Calculated properties

SiSn (Pmma, #51) by optB88-vdW => volume of the unit cell 112.1 Å³, number of formula units Z 2
Sr3Pd2Zn2P4 (P-3m1) by r2SCAN meta-GGA => unit-cell volume 235.1 Å³, number of formula units Z 1
Zn₅MgS₆ (C2/m, #12) by DFT (PBEsol) => volume of the conventional unit cell (Z = 2) 387.7 Å³
Li₃Au₅ (Cmmm, #65) by r2SCAN meta-GGA => volume of the unit cell (Z = 2) 250.7 Å³